First-principles data

crystal; symmetry; method; average distance from Rh to its 14 nearest neighbors [Å]
RuRh3Al8; Immm; DFT-r2SCAN; 2.800